Calculated properties

formula; symmetry; theory; result
monoclinic HfSe4Zr; P2/m; r2SCAN+rVV10; "unit cell volume (6 atoms) 152.5 Å³; volume per atom 25.42 Å³"
W2Si3C5; Imm2; r2SCAN; "unit cell volume 230.5 Å³; number of atoms in the cell 20"
TbY2AuZn2; P-3m1; HSE06; unit cell volume (6 atoms) 139.5 Å³
orthorhombic CdCsTe3U; Cmcm; r2SCAN+rVV10; "unit cell volume 922.6 Å³; number of formula units Z 4"
tetragonal CaO6PbTi2; P4/mmm; MACE-MPA-0 (machine-learned potential); "unit cell volume 121.3 Å³; number of atoms in the cell 10; volume per atom 12.13 Å³"
CsUF6; R-3; LDA+U; "unit cell volume (hexagonal axes, 24 atoms) 411.6 Å³; volume per atom 17.15 Å³"
L12 Rh3Zr; -; optB86b-vdW; unit cell volume (4 atoms) 60.68 Å³
monoclinic H2TeTi; Cm; PET-MAD-S 1.6 (machine-learned potential); "unit cell volume 98.30 Å³; number of atoms in the cell 8; volume per atom 12.29 Å³"